Calculated properties

According to r2SCAN with HSE06 band edges, Zr_i in Ba2Zr7O16 in R-3 (remark: further charges may be stable) has a transition level (4+/3+) above Ev of 3.71 eV, a transition level (4+/3+) below Ec of 1.72 eV, a triple donor level (3+/2+) above Ev of 4.30 eV, a triple donor level (3+/2+) below Ec of 1.12 eV, a double donor level (2+/1+) above Ev of 4.50 eV and a double donor level (2+/1+) below Ec of 0.93 eV.